Compound  Space group  Case  observed  Method  Constant-volume heat capacity at 298 K (r2SCAN, harmonic approximation) [J/(mol K)]
Pa3Co3Sb4  I-43d  element: Sb  -  r2SCAN+rVV10, harmonic, at constant volume  239
NbO(PO4) (niobium oxide phosphate)  Imm2  -  -  r2SCAN, harmonic, at constant volume  114.1
K2Pb2S3  I2_13  -  -  r2SCAN, harmonic, at constant volume  168.0
LiCa2Pd2  Immm  element: Li  -  r2SCAN, harmonic, at constant volume  117.0
ZnBeGe2N4  Pmn2_1  element: Ge  -  r2SCAN+rVV10, harmonic, at constant volume  128.0
ThP2  P21/m  -  -  r2SCAN+rVV10, harmonic, at constant volume  69.0
Cs3BaSbTe  P3m1  element: Ba  -  r2SCAN, harmonic, at constant volume  148.2
LiSn2As3O12  Cmm2  element: Sn  -  r2SCAN+rVV10, harmonic, at constant volume  315
NaHgAs  Pbcm  element: Na  -  r2SCAN+rVV10, harmonic, at constant volume  72.6
Y2C2HCl  Cm  -  -  r2SCAN+rVV10, harmonic, at constant volume  108.6
KBr2Cl  C2/m  -  -  r2SCAN+rVV10, harmonic, at constant volume  96.8
YbZnSn  P6_3mc  element: Zn  -  r2SCAN, harmonic, at constant volume  72.9
K2HI2O6Cl  Pca2_1  -  -  r2SCAN, harmonic, at constant volume  232
Na5Lu6AuS12  C2  -  -  r2SCAN, harmonic, at constant volume  557
ThGeO4 (thorium orthogermanate)  I4_1/amd  element: Th  -  r2SCAN, harmonic, at constant volume  114.6
Ba3Hf2O7  I4/mmm  -  -  r2SCAN, harmonic, at constant volume  254
BaCdSbH  P4/nmm  -  -  r2SCAN+rVV10, harmonic, at constant volume  82.8
CdP4 (cadmium tetraphosphide)  P2_1/c  -  -  r2SCAN, harmonic, at constant volume  107.0
RuRhSb2  P2_1/c  element: Sb  -  r2SCAN, harmonic, at constant volume  94.8
LiAlS2 (lithium aluminum disulfide)  Pna2_1  -  -  r2SCAN, harmonic, at constant volume  83.2
LiBF4 (lithium borofluoride)  Cmcm  -  -  r2SCAN, harmonic, at constant volume  103.2
Ti2IrCuSn2  I-42d  element: Sn  -  r2SCAN, harmonic, at constant volume  139.8
alpha-lithium aluminium oxide (LiAlO2)  R-3m  element: Li  heat capacity 67.83 J/(mol K) (α, 298.15 K)  r2SCAN, harmonic, at constant volume  67.2
MoH2 (molybdenum dihydride)  Fm-3m  -  -  r2SCAN, harmonic, at constant volume  28.8
Pb2Sm2O7  Fd-3m  element: Sm  -  r2SCAN, harmonic, at constant volume  226
RbBeAuS2  Cccm  -  -  r2SCAN, harmonic, at constant volume  109.5
Cs2Rb3AgSb2  R3m  -  -  r2SCAN+rVV10, harmonic, at constant volume  197.6
RbAuTe  P63/mmc  -  -  r2SCAN+rVV10, harmonic, at constant volume  73.8
BaPtSb  P-6m2  element: Sb  -  r2SCAN+rVV10, harmonic, at constant volume  73.2
Tl2PdSnSe4  I4/mcm  element: Tl  -  r2SCAN+rVV10, harmonic, at constant volume  192.8
La3Rh4Ge16  I4/mmm  -  -  r2SCAN, harmonic, at constant volume  547
WReAl  P4/nmm  -  -  r2SCAN, harmonic, at constant volume  67.5